First-principles data

Task: estimate the r²SCAN result for Pd4Ag3 intermetallic in I4/mmm.
Answer: unit-cell volume (Z = 2) 221.6 Å³

Task: estimate the PBEsol result for cobalt manganese boride (CoMn7B4) in Amm2 (remark: doubtful).
Answer: unit cell volume 204.5 Å³ and number of formula units Z 2

Q: What does r²SCAN give for beryllium molybdenum oxide (BeMoO4) in P3121?
A: The unit cell volume is 257.0 Å³ and the number of formula units Z is 3.

Task: estimate the PBEsol result for YLu7N4Bi4 in I-42m.
Answer: unit-cell volume (32 atoms) 687.3 Å³

Q: What does PBEsol give for platinum cobalt silicide (PtCo5Si3) in Amm2?
A: The cell volume is 208.5 Å³ and the number of atoms in the cell is 18.

Q: What does r2SCAN+D4 give for P2OSF4 in P21/m?
A: The cell volume V is 286.4 Å³ and the number of atoms in the cell is 16.

Task: estimate the r2SCAN+rVV10 result for magnesium technetium bromide (MgTcBr6) in P-31m.
Answer: volume of the unit cell 234.7 Å³, number of formula units Z 1 and volume per atom 29.34 Å³

Task: estimate the MS0 result for yttrium selenide (Y2Se3) in P-3m1.
Answer: unit cell volume (5 atoms) 135.5 Å³

Task: estimate the PBEsol+D3(BJ) result for CsNaSeF6 in P312.
Answer: cell volume V 174.9 Å³ and number of atoms in the cell 9

Q: What does r²SCAN give for strontium tungsten sulfide (SrWS4) in I41/a?
A: The cell volume is 634.9 Å³ and the number of atoms in the cell is 24.

Q: What does HSE06+D3 give for tantalum tungsten rhenium sulfide (TaW2ReS8) in Amm2?
A: The unit cell volume is 444.7 Å³, the number of formula units Z is 2 and the volume per atom is 18.53 Å³.

Task: estimate the vdW-DF-cx result for rock-salt TiC.
Answer: conventional cell volume 80.24 Å³ and number of atoms in the cell 8

Task: estimate the HSE06+D3 result for AgHg2Te2I in Cm.
Answer: cell volume (Z = 4) 810.7 Å³

Task: estimate the HSE06 result for lanthanum aluminum lead germanide (LaAlPbGe) in P3m1.
Answer: unit cell volume (8 atoms) 213.1 Å³

Task: estimate the r²SCAN result for barium zirconium hafnium oxide (Ba2ZrHfO6) in Fm-3m.
Answer: unit cell volume 588.9 Å³ and number of formula units Z 4

Q: What does vdW-DF-cx give for tin fluoride (SnF) in R-3m?
A: The conventional cell volume (hexagonal axes, Z = 6) is 241.6 Å³ and the volume per atom is 20.13 Å³.

Task: estimate the LDA result for 4H-Cu in P63/mmc.
Answer: volume of the conventional unit cell 44.42 Å³ and number of atoms in the cell 4

Task: estimate the r2SCAN+U result for MnBrF2 in P4/mmm.
Answer: conventional cell volume (4 atoms) 77.48 Å³

Q: What does r²SCAN give for scandium manganese ruthenium hydride (ScMnRuH6) in F-43m?
A: The conventional cell volume (Z = 4) is 288.0 Å³.

Q: What does PET-OMAD-S (machine-learned potential) give for ScZr5 intermetallic in P-62m?
A: The unit cell volume (Z = 1) is 135.1 Å³.

Q: What does vdW-DF2 give for wurtzite InN in P63mc?
A: The cell volume (4 atoms) is 68.52 Å³ and the volume per atom is 17.13 Å³.

Task: estimate the r2SCANh result for Cs2NbSF5 in I4mm.
Answer: volume of the unit cell (18 atoms) 438.3 Å³ and volume per atom 24.35 Å³

Q: What does r²SCAN give for Cd4PbSTe4 in R3m?
A: The unit cell volume (hexagonal axes, Z = 3) is 1054 Å³.

Task: estimate the r²SCAN result for barium bismuth tin fluoride (BaBiSnF7) in P21/c.
Answer: unit cell volume 662.8 Å³, number of atoms in the cell 40 and volume per atom 16.57 Å³